Q: What does r2SCAN meta-GGA give for AlP2 (P6/mmm)?
A: The density of states within about 0.2 eV of the Fermi level is 0.369 states/eV per atom, the mean Fermi velocity is 12.65 10⁵ m/s, the Drude plasma energy (mean over directions) is 11.20 eV, the Drude plasma energy (in the basal plane) is 12.37 eV, the Drude plasma energy (along c) is 8.388 eV and the resistivity times mean free path, ρλ (mean over directions) is 5.633 10⁻¹⁶ Ω m².